Crystal  Space group  Theory  Result
Sc2ZrZn  P4/mmm  PET-OMat-S (machine-learned potential)  volume of the conventional unit cell (Z = 1) 85.28 Å³
Mn6C2O  Cmmm  PBEsol  unit cell volume 355.3 Å³; number of atoms in the cell 36; volume per atom 9.869 Å³
ZrCuAg2  I-4m2  r2SCAN+SOC  unit-cell volume 135.7 Å³; number of atoms in the cell 8
Si2SnGe  Pmm2  r2SCAN  volume of the unit cell 96.30 Å³; number of formula units Z 1; volume per atom 24.07 Å³
Sb4AsPS4  Cm  PBEsol  cell volume V 455.1 Å³; number of formula units Z 2
WPt3Cu2  P4/mmm  PET-OMAD-S (machine-learned potential)  unit cell volume 83.18 Å³; number of formula units Z 1
CsSrH2F  P4/mmm  r2SCAN+D3(BJ)-ATM  cell volume (5 atoms) 110.4 Å³
α-NiS  P63/mmc  SevenNet-0 (machine-learned potential)  unit cell volume 53.09 Å³; number of atoms in the cell 4; volume per atom 13.27 Å³
V2TiMoSi4  Pmm2  MACE-MPA-0 (machine-learned potential)  unit cell volume 110.4 Å³; number of atoms in the cell 8
CaY2AlO  P4/mmm  HSE06  volume of the conventional unit cell 106.3 Å³; number of atoms in the cell 5; volume per atom 21.25 Å³
Sr2SCl2  P-3m1  r2SCAN+D3(BJ)  cell volume V (5 atoms) 141.3 Å³
Ba2Sr3InAl5  P-6m2  r2SCAN  volume of the unit cell (11 atoms) 337.1 Å³
EuPd3B  Pm-3m  r2SCAN  volume of the unit cell (5 atoms) 81.68 Å³
RaSr3  P6_3/mmc  r2SCAN  cell volume V 488.8 Å³; number of formula units Z 2
LiInSn2O6  R3  PBEsol  unit cell volume (hexagonal axes) 359.4 Å³; number of atoms in the cell 30
RbK4AuP2  R-3m  HSE03  cell volume V (hexagonal axes) 747.8 Å³; number of formula units Z 3; volume per atom 31.16 Å³